Calculated properties

According to PBE+D3(BJ), tetragonal CeO₂ (space group P4₂/mnm, tetragonal) has a unit cell volume (Z = 2) of 95.27 Å³.
At the MACE-MPA-0 (machine-learned potential) level, MnAu3S4 (space group I-42m) (remark: doubtful: it relaxed to a cell whose proportions differ from the given one's by over 8%) shows a unit cell volume of 343.6 Å³, a number of formula units Z of 2 and a volume per atom of 21.47 Å³.
According to MACE-MPA-0 (machine-learned potential), trigonal CoPt (space group P3̄m1, trigonal) has a unit cell volume (4 atoms) of 55.11 Å³.
At the PET-MAD-S 1.6 (machine-learned potential) level, cubic ZrAu₂Ga (space group Fm3̄m, cubic) shows a unit cell volume of 291.9 Å³ and a number of atoms in the cell of 16.
At the hybrid DFT (HSE06) level, orthorhombic CsK₂Br₃ (space group Immm, orthorhombic) shows a unit cell volume of 497.4 Å³ and a number of formula units Z of 2.
At the DFT (r2SCAN) level, tetragonal Th₅In₃ (space group I4/mcm, tetragonal) shows a unit cell volume of 992.0 Å³, a number of atoms in the cell of 32 and a volume per atom of 31.00 Å³.
According to DFT (PBEsol), cubic ScZrRh₂ (space group Fm3̄m, cubic) has a unit cell volume (16 atoms) of 267.9 Å³.
At the DFT (r2SCAN) level, Ca4TlPb3 (space group Cmmm) shows a unit cell volume of 467.8 Å³, a number of formula units Z of 2 and a volume per atom of 29.24 Å³.
At the DFT (r2SCAN) level, orthorhombic ScHfGaGe₃ (space group Amm2, orthorhombic) shows a unit cell volume of 215.2 Å³ and a number of formula units Z of 2.
At the DFT (PBE) level, tetragonal Cd₄TeSe₂S (space group P4̄2m, tetragonal) shows a unit cell volume (8 atoms) of 246.1 Å³ and a volume per atom of 30.77 Å³.
At the rev-vdW-DF2 level, hexagonal WCrP₂I₂ (space group P6̄m2, hexagonal) shows a unit cell volume (6 atoms) of 119.8 Å³.
At the revTPSS level, cubic Nb₃W (space group Pm3̄n, cubic) shows a unit cell volume of 140.9 Å³ and a number of formula units Z of 2.
According to DFT (r2SCAN), rhombohedral CeMgF₆ (space group R3̄, rhombohedral) has a unit cell volume (hexagonal axes) of 377.8 Å³ and a number of atoms in the cell of 24.
According to r2SCAN+rVV10, monoclinic Y₂Bi₄Se₉ (space group C2/m, monoclinic) has a unit cell volume of 870.6 Å³ and a number of atoms in the cell of 30.
According to DFT (PBEsol), monoclinic Ti₂InTe₄ (space group P2/m, monoclinic) has a unit cell volume (Z = 1) of 203.6 Å³.
At the DFT (PBE) level, orthorhombic MnFe₃Co₂Ni₂ (space group Fmmm, orthorhombic) shows a unit cell volume of 375.2 Å³ and a number of formula units Z of 4.
At the DFT (PBEsol) level, K2InBiI6 (space group R3) shows a unit cell volume (hexagonal axes, Z = 3) of 1356 Å³.
According to vdW-DF2, trigonal HfMo₂O₈ (space group P3̄m1, trigonal) has a unit cell volume of 189.1 Å³ and a number of formula units Z of 1.
According to BEEF-vdW, orthorhombic CoPtSi₂ (space group Pmc2₁, orthorhombic) has a unit cell volume of 108.1 Å³, a number of formula units Z of 2 and a volume per atom of 13.51 Å³.
At the DFT (r2SCAN) level, tetragonal Hf₂WC₃ (space group I4/mmm, tetragonal) shows a unit cell volume (12 atoms) of 139.8 Å³ and a volume per atom of 11.65 Å³.
At the DFT (r2SCAN) level, TiCuAl (space group P3m1) shows a unit cell volume of 43.93 Å³ and a number of formula units Z of 1.
According to r2SCAN+rVV10, triclinic Ag₄Hg₃Sn₂Se₉ (space group P1, triclinic) has a unit cell volume of 484.7 Å³ and a number of formula units Z of 1.
According to DFT (PBEsol), YTaO4 (space group P4/nbm) has a unit cell volume of 142.9 Å³ and a number of atoms in the cell of 12.
At the DFT (r2SCAN) level, WCo6Pt (space group Amm2) shows a unit cell volume (Z = 2) of 189.6 Å³.